[r2SCAN+rVV10] Cs12NbIn6As9 (P-1): formation energy = -0.65 eV per atom
[DFT-r2SCAN] hexagonal Ga2RuMg6 (P-62m): interband ε2 (3 eV) = 17, interband ε2 (5 eV) = 2.8
[DFT-r2SCAN] K2U3O8(IO3)4 (P-1), (011) surface: surface energy = 0.24 J/m²
[DFT-r2SCAN] alpha-OsP4 (P21/c): formation energy = -0.45 eV per atom
[r2SCAN+rVV10] monoclinic VTa2Te6 (C2/m): sizes of spin moments (with spin-orbit coupling, V) = 2.13 μB
[DFT-r2SCAN] orthorhombic ZnAu2La (Pnma): interband ε2 (3 eV) = 8.8, interband ε2 (5 eV) = 8.3
[DFT-r2SCAN] YRhCuAu (Pmmm): resistivity times mean free path along worst axis = 37.9 ×10⁻¹⁶ Ω m²
[DFT-r2SCAN] tetragonal HgPdMn (001) surface (I4mm): surface energy = 1.10 J/m²
[DFT-r2SCAN] LiCa2ReN4 (P21/m): distance to the next valence band = 0.31 eV
[r2SCAN+U ΔSCF, scaled to measurement] orthorhombic MgGd3HO5 (Cmc2_1): estimated energy of Ce³⁺'s lowest 4f-5d absorption = 2.67 eV
[r2SCAN+U shifted to the HSE06 gap] rhombohedral TiAl2MnO6 (R3): refractive index at 589 nm (across c) = 2.13, refractive index at 589 nm (along c) = 2.07
[DFT-r2SCAN] orthorhombic Rh2Ni2La3Si4 (Immm): absorption of a small sphere in water (400 to 700 nm) = 19 μm²/μm³, absorption of a small sphere in water (700 to 1350 nm) = 6.6 μm²/μm³
[DFT-r2SCAN] alpha'-Sr2SiO4 (100) surface, outermost layer Sr, subsurface O, 2 O, Si and Sr2O2: surface energy = 1.09 J/m²
[DFT-r2SCAN] rhombohedral Fe9Ta2La (R-3m): net magnetic moment = 1.55 μB per atom
[DFT-r2SCAN] tetragonal BiLaO2Te (I4mm), at 300 K: lattice thermal conductivity within one 100 nm grain (a) = 2.2 W/(m K), lattice thermal conductivity within one 100 nm grain (b) = 2.2 W/(m K), lattice thermal conductivity within one 100 nm grain (c) = 0.61 W/(m K)
[DFT-r2SCAN] monoclinic Y2GeO5 (C2/c), at 600 K: frequency below which heat is carried (50%) = 55 cm-1, frequency below which heat is carried (90%) = 233 cm-1
[r2SCAN with spin–orbit coupling] Mg3Si9B36C (R3m), electrons: Seebeck coefficient at 300 K (doping 1e+18 per cm³) = -483 μV/K, Seebeck coefficient at 300 K (doping 1e+19 per cm³) = -288 μV/K, Seebeck coefficient at 300 K (doping 1e+20 per cm³) = -117 μV/K, Seebeck coefficient at 300 K (doping 1e+21 per cm³) = -30 μV/K
[DFT-r2SCAN] tetragonal ZnPd2Hf3 (P4mm): bulk modulus = 144 GPa
[r2SCAN+rVV10] monoclinic SrBa5S6 (C2/m), at 300 K: cubic forces at classical thermal displacements percent of harmonic = 19, four phonon percent of heat carrying phonons scattering = 6
[DFT-r2SCAN] SnSi2O6 (C2/c): electrons per atom (filled shells, Sn 5s) = 0.6, band centre from the valence band top (filled shells, Sn 5s) = -7.09 eV, electrons per atom (filled shells, Sn 5p) = 0.9, band centre from the valence band top (filled shells, Sn 5p) = -4.38 eV, electrons per atom (filled shells, Si 3p) = 0.9, band centre from the valence band top (filled shells, Si 3p) = -4.35 eV
[DFT-r2SCAN] tetragonal AgYSe2 (P-42_1m): mean electron effective mass = 0.43 electron masses
[DFT-PBEsol] monoclinic ZnCuS2O8 (C2/m), +2.25% biaxial strain in the (001) plane, other dimensions held: density of states within about 0.4 eV of the Fermi level = 0.196 states/eV per atom, spin polarisation near the Fermi level = -63.82 %, largest spin moment on one atom = 0.630 μB, energy relative to the unstrained cell = 6.468 meV/atom, mean in-plane stress, positive in tension = 3.924 GPa
[DFT-r2SCAN] tetragonal VFe3Se4 (P-4): vibrational free energy (50 K) = 33 meV/atom, vibrational free energy (100 K) = 28 meV/atom, vibrational free energy (200 K) = 9 meV/atom, vibrational free energy (298 K) = -21 meV/atom, vibrational free energy (600 K) = -155 meV/atom, vibrational free energy (1000 K) = -392 meV/atom
[DFT-r2SCAN] NaPd2In4 (P4/mmm): density = 8.03 g/cm³, energy above competing phases = 71 meV/atom, cohesive energy = 3.10 eV/atom, states at Fermi level = 0.32 per eV per atom
[r2SCAN+rVV10] C10H8N6Se2Zn (Cmce), (130) surface, ending in H over HSe, 2 C (out of C4H2N), N, C, CH (out of C4H2N), H, N, Zn, HSe, C3HN (out of C4H2N), N, C, N, C3H2N (out of C4H2N), Se (out of HSe), H, N, Zn, N and HSe and, on the other side, ending in H over H (out of HSe), C (out of C4H2N), C, CH (out of C4H2N), H, N, HSe, C3HN (out of C4H2N), N, C, C2H2N (out of C4H2N), H, N, Zn, N and HSe: mean surface energy = 0.19 J/m², filled surface states above valence top = 0.22 eV, mean tensile surface stress averaged over directions = 0.0 N/m
[DFT-r2SCAN] BaPt2Al5 (Immm): absorption of a small sphere in water (400 to 700 nm) = 20 μm²/μm³, absorption of a small sphere in water (700 to 1350 nm) = 5.1 μm²/μm³
[r2SCAN with HSE06 band edges] zinc-blende GaP, Ga self-interstitial: transition level above valence band (+2/+1) = 0.55 eV, transition level below conduction band (+2/+1) = 1.72 eV, transition level above valence band (+1/0) = 2.23 eV, transition level below conduction band (+1/0) = 0.03 eV
[DFT-HSE06] KZn2(BO3)Cl2 (R32), O vacancy (remark: further charges may be stable): transition level above valence band (+2/0) = 2.35 eV, transition level below conduction band (+2/0) = 3.24 eV
[DFT-r2SCAN] monoclinic AcLaLi4KCsAs4 (Cm): hole mass (harmonic mean over directions) = 0.405 m_e, shear modulus (Hill average) = 22.96 GPa, Young's modulus (Hill average) = 55.26 GPa, highest zone-centre vibration of the computed cell = 381.0 cm⁻¹, energy of mixing from K2Li4LaAcAs4 and Cs2Li4LaAcAs4 in the C2/m structure = 9.860 meV/atom, Poisson's ratio (Hill average) = 0.204
[r2SCAN+rVV10] glassy Ta0.64Nb0.27Si0.09O2.455 (remark: a learned potential made the glass): Cahill-Pohl minimum thermal conductivity at 300 K = 0.78 W/(m K), Cahill-Pohl minimum thermal conductivity at high temperature = 0.85 W/(m K), longitudinal speed of sound = 4.16 km/s, transverse speed of sound = 2.33 km/s
[DFT-r2SCAN] monoclinic In2Y4O (P2_1/m): plasma frequency = 1.68 eV, rms Fermi velocity = 2.98 ×10⁵ m/s, resistivity times mean free path = 54.7 ×10⁻¹⁶ Ω m², lowest plasma frequency = 1.22 eV, highest plasma frequency = 2.18 eV, resistivity times mean free path along best axis = 35.1 ×10⁻¹⁶ Ω m²
[DFT-r2SCAN] Y3PtZn3Si2 (P-62m): calculated band gap = 0.00 eV